Calculated properties

MgCo2P2 (I4/mmm) | r²SCAN+rVV10 | unit-cell volume (Z = 2) 124.4 Å³ | volume per atom 12.44 Å³
rock-salt NaF (Fm-3m) | DFT (PBE) | unit-cell volume 103.9 Å³ | number of atoms in the cell 8
FePS3 (C2/m) | optB88-vdW (remark: not the ground state) | unit-cell volume 393.2 Å³ | number of atoms in the cell 20 | volume per atom 19.66 Å³
Ta6AsP5 (P-62m) | DFT (PBEsol) | unit-cell volume 188.0 Å³ | number of atoms in the cell 12
Sr3Mg2CdZn3Sb6 (P2/m) | DFT (r2SCAN) | unit-cell volume (Z = 2) 865.8 Å³
LuYO4 (Cm) | DFT (r2SCAN) | unit-cell volume (12 atoms) 149.9 Å³
CdInGaGeN4 (I-4) | hybrid DFT (HSE06) | unit-cell volume (16 atoms) 210.5 Å³
CoAuSi2As2 (R3m) | SevenNet-l3i5 (machine-learned potential) (remark: doubtful: it relaxed to a cell whose proportions differ from the given one's by over 8%) | unit-cell volume (hexagonal axes, 18 atoms) 295.1 Å³
BaWS4 (Pnna) | DFT (r2SCAN) | unit-cell volume (24 atoms) 708.5 Å³
PdPt3Zn4 (P4/mmm) | PET-OMAD-S (machine-learned potential) | unit-cell volume (Z = 1) 111.0 Å³
NbW3Te8 (Pmm2) | r²SCAN+rVV10 | unit-cell volume (Z = 1) 313.7 Å³ | volume per atom 26.14 Å³
HfTi2GaB (P4/mmm) | PET-OMat-S (machine-learned potential) | unit-cell volume (Z = 1) 82.48 Å³ | volume per atom 16.50 Å³
Hf2SnTiO8 (I-42m) | DFT (r2SCAN) | unit-cell volume 260.3 Å³ | number of formula units Z 2
CsKSe (P42/mmc) | SG4 | unit-cell volume 261.2 Å³ | number of atoms in the cell 6
VSe (Cmcm) | DFT (r2SCAN) | unit-cell volume 147.7 Å³ | number of atoms in the cell 8
C14H10O4Sn (P-1) | r²SCAN+rVV10 | unit-cell volume 611.3 Å³ | number of atoms in the cell 58 | volume per atom 10.54 Å³
PbGeSi4 (P3m1) | PET-MAD-S 1.6 (machine-learned potential) | unit-cell volume 142.2 Å³ | number of atoms in the cell 6 | volume per atom 23.71 Å³
ilmenite ZnSnO3 | DFT (PBE) | unit-cell volume (hexagonal axes, Z = 6) 357.5 Å³
HfTa2Co4Ge2Si2 (Immm) | DFT (r2SCAN) | unit-cell volume 295.7 Å³ | number of atoms in the cell 22
SrCuScF6 (P-1) | DFT (r2SCAN) | unit-cell volume 252.0 Å³ | number of atoms in the cell 18
LaZrSi (P4/nmm) | DFT (PBEsol) | unit-cell volume 143.5 Å³ | number of formula units Z 2
ScZrIr2 (C2/m) | HISS | unit-cell volume (8 atoms) 136.2 Å³ | volume per atom 17.02 Å³
Sc2(CN2)3 (C2/m) | DFT (r2SCAN) | unit-cell volume (Z = 2) 301.6 Å³ | volume per atom 13.71 Å³
K2PbVCl8 (P2/m) | r²SCAN+U+rVV10 | unit-cell volume 353.0 Å³ | number of formula units Z 1